NbV2Au2 in I4/mmm was studied in r²SCAN, where its calculated band gap with spin-orbit coupling equals 0.00 eV.